DFT results

- orthorhombic Bi2La3Te (Immm): r²SCAN magnetic moment 0.00 μB per formula unit
- monoclinic MnPtSe4 (P2/m): GGA-PBEsol (remark: not the ground state) magnetic moment 2.90 μB/formula unit